Computed values

DFT-HSE06 run on MoAl5 in No. 38 finished: minimum optical phonon frequency ω_min at the Γ point (imaginary modes negative) = 134.8 cm⁻¹
DFT-r2SCAN run on KRb3Pd2H4 in Amm2, -2.4% uniaxial strain along [010], other dimensions held finished: minimum optical phonon frequency ω_min at the Γ point (imaginary modes negative) = 38.47 cm⁻¹
DFT-HSE06 run on FrRbAg2Te2 in No. 164, at 1.5 GPa finished: minimum optical phonon frequency ω_min at the Γ point (imaginary modes negative) = 38.91 cm⁻¹
DFT-HSE06 run on Hf3Ni in P4/mmm finished: minimum optical phonon frequency ω_min at the Γ point (imaginary modes negative) = 76.35 cm⁻¹
HSEsol run on HfNi2Si2 in No. 139 finished: minimum optical phonon frequency ω_min at the Γ point (imaginary modes negative) = 146.6 cm⁻¹
DFT-PBEsol run on InAl4PAs4 in No. 160, +0.75% uniaxial strain along [0001] finished: minimum optical phonon frequency ω_min at the Γ point (imaginary modes negative) = 40.01 cm⁻¹
DFT-r2SCAN run on Ti2PdAl3 in R-3m finished: minimum optical phonon frequency ω_min at the Γ point (imaginary modes negative) = 116.4 cm⁻¹
DFT-PBEsol run on Li5TlO4 in No. 10 finished: minimum optical phonon frequency ω_min at the Γ point (imaginary modes negative) = 96.78 cm⁻¹, average electronic part of the relative permittivity = 4.082, isotropically averaged refractive index n(λ → ∞) = 2.020
r2SCAN+rVV10 run on Ge2TeSe6 in No. 12, on the lattice of Sn2TeSe6 finished: minimum optical phonon frequency ω_min at the Γ point (imaginary modes negative) = 46.07 cm⁻¹
DFT-HSE06 run on Ga2AlP2As in No. 164, at 6 GPa finished: minimum optical phonon frequency ω_min at the Γ point (imaginary modes negative) = 89.06 cm⁻¹
DFT-PBEsol run on Li3LaAs2 in No. 164 finished: minimum optical phonon frequency ω_min at the Γ point (imaginary modes negative) = 111.0 cm⁻¹
GFN1-xTB (tight binding) run on GeBi2SeTe3 in No. 160 finished: minimum optical phonon frequency ω_min at the Γ point (imaginary modes negative) = 36.93 cm⁻¹
DFT (LDA) run on In2BiSe in No. 166 finished: minimum optical phonon frequency ω_min at the Γ point (imaginary modes negative) = 81.98 cm⁻¹
PET-OMat-S (machine-learned potential) run on SrBiFeSnO6 in No. 146 (remark: not the ground state) finished: minimum optical phonon frequency ω_min at the Γ point (imaginary modes negative) = 97.00 cm⁻¹
DFT-HSE06 run on B2NP in No. 115, at 4 GPa finished: minimum optical phonon frequency ω_min at the Γ point (imaginary modes negative) = 433.4 cm⁻¹
DFT-PBEsol run on KTlSeS in No. 46, +0.75% uniaxial strain along [010] finished: minimum optical phonon frequency ω_min at the Γ point (imaginary modes negative) = 41.61 cm⁻¹
DFT-PBEsol run on W2Nb5 in No. 166, on the lattice of Ta2Nb5 finished: minimum optical phonon frequency ω_min at the Γ point (imaginary modes negative) = 121.5 cm⁻¹
DFT-r2SCAN run on 6H-SiC in P63mc, +1% biaxial strain in the (11-20) plane finished: minimum optical phonon frequency ω_min at the Γ point (imaginary modes negative) = 145.6 cm⁻¹, average electronic part of the relative permittivity = 6.657, isotropically averaged refractive index n(λ → ∞) = 2.580; vs measured: unstrained SiC (6H, P63mc): electronic permittivity = 6.7 (300 K), refractive index = 2.6894 (at 498 nm)
PET-OMat-S (machine-learned potential) run on Pt4Zr4CN in C2/m finished: minimum optical phonon frequency ω_min at the Γ point (imaginary modes negative) = -145.3 cm⁻¹
EAM (force field) run on PtAu5 in Cmmm, -3.6% biaxial strain in the (100) plane finished: minimum optical phonon frequency ω_min at the Γ point (imaginary modes negative) = 59.70 cm⁻¹
DFT-PBEsol run on Zn3CdO2S2 in C2, +1% biaxial strain in the (001) plane finished: minimum optical phonon frequency ω_min at the Γ point (imaginary modes negative) = 77.99 cm⁻¹
DFT-HSE06 run on ScNbO4 in No. 36, +2.4% biaxial strain in the (001) plane finished: minimum optical phonon frequency ω_min at the Γ point (imaginary modes negative) = 12.02 cm⁻¹
DFT-PBEsol run on TaAgAl in No. 129 finished: minimum optical phonon frequency ω_min at the Γ point (imaginary modes negative) = 74.63 cm⁻¹
DFT-r2SCAN run on Pt5Zn in No. 12 finished: minimum optical phonon frequency ω_min at the Γ point (imaginary modes negative) = 65.13 cm⁻¹